Calculated properties

## lithium aluminum selenide (Pna21)
r²SCAN results
net moment per formula unit: 0.00 μB

## EuFe4Al8 (I4/mmm)
PBE+U results
magnetic moment: 0.96 μB/formula unit